Calculated properties

According to HSE06+SOC, an In0.125Al0.375Ga0.5N/In0.3125Al0.4375Ga0.25N heterostructure, (0001) orientation, at the in-plane lattice constant of GaN has a calculated bandgap of In0.125Al0.375Ga0.5N of 3.254 eV and a calculated bandgap of In0.3125Al0.4375Ga0.25N of 2.752 eV. At the HSE06+SOC level, an In0.125Al0.3125Ga0.5625N/In0.375Al0.625N heterostructure, (0001) orientation, at the in-plane lattice constant of ZnO shows a calculated bandgap of In0.125Al0.3125Ga0.5625N of 3.187 eV.